Calculations on CaNRh in #131 with PBEsol+DMFT yield an electronic heat capacity coefficient γ of 4.005 mJ/(mol K²).
Calculations on Cr<sub>2</sub>S<sub>8</sub>Sr<sub>3</sub> in #166 with PBEsol+DMFT yield an electronic heat capacity coefficient γ of 43.86 mJ/(mol K²).
With PBEsol+DMFT, we obtain for C<sub>2</sub>LaRu in #63 an electronic heat capacity coefficient γ of 6.124 mJ/(mol K²).
With PBEsol+DMFT, we obtain for IrMoO5 in Pmma an electronic heat capacity coefficient γ of 5.677 mJ/(mol K²).
Calculations on CoNi<sub>2</sub>Sc<sub>3</sub> in #123 with PBEsol+DMFT yield an electronic heat capacity coefficient γ of 10.806 mJ/(mol K²).
With PBEsol+DMFT, we obtain for Ta2MoC2Si in I4mm an electronic heat capacity coefficient γ of 7.182 mJ/(mol K²).
Calculations on CoNiW2P4 in P-3m1 (at 1.5 GPa) with PBEsol+DMFT yield an electronic heat capacity coefficient γ of 7.616 mJ/(mol K²).
With PBEsol+DMFT, we obtain for Ni<sub>2</sub>SbSn in #166 (on the lattice of Au2SnSb) an electronic heat capacity coefficient γ of 8.784 mJ/(mol K²).